crystal; space group; case; method; remark; result
sinoite (Si₂ON₂); -; nitrogen-site phosphorus; DD-RSH-CAM; further charges may be stable; photoluminescence linewidth at 300 K for recombination of a conduction-band electron with the defect in charge state +1 0.73 eV
Hf7ZrO16; P-1; N on O's site, site 2i at 0.39 0.85 0.98; r²SCAN with HSE06 band edges; further charges may be stable; photoluminescence linewidth at 300 K for recombination of a conduction-band electron with the defect in charge state 0 0.70 eV
strontium hafnium oxide Sr₂Hf₃O₈; C2/m; strontium-site thulium; r²SCAN with HSE06 band edges; further charges may be stable; full width at half maximum of the emission band at 300 K for hole capture at charge 0 0.68 eV
Al₇BN₈; Cm; interstitial nitrogen; r²SCAN with HSE06 band edges; further charges may be stable; full width at half maximum of the emission band at 300 K for hole capture at charge -1 0.74 eV